First-principles data

MoTiS2Se2 (space group P3m1); PBEsol+DMFT; γ: 2.538 mJ/(mol K²)
AgNi2Y3 (space group P4/mmm); PBEsol+DMFT; γ: 11.676 mJ/(mol K²)
Ni2Sn3 (space group P-3m1); PBEsol+DMFT; γ: 6.620 mJ/(mol K²)
TiZr2Mg (space group P4/mmm); PBEsol+DMFT; γ: 8.748 mJ/(mol K²)